Computed values

We ran r²SCAN on cubic ordered GaSb₀.₁₂₅P₀.₈₇₅ (F4̄3m, No. 216) and found that its conventional cell volume is 1360 Å³ and its number of atoms in the cell is 64.

When orthorhombic VIn₃O₄Cl₄ (Fmm2, No. 42) is calculated with MACE-MPA-0+D3(BJ) (machine-learned potential), the conventional cell volume is 924.9 Å³, the number of atoms in the cell is 48 and the volume per atom is 19.27 Å³.